First-principles data

Crystal, Method, Work of separation per unit area [J m⁻²], Closest atomic contact across the interface [Å], Interfacial dipole [eV]
F-43m SiGe(110) on Fm-3m SrS(100), r2SCAN+rVV10, 0.478, 2.28, 2.00
Ge2ON2(110) (Cmc21) covered by Bi2GeO5(100) (Cmc21), r2SCAN+rVV10, 2.00, 1.79, -1.88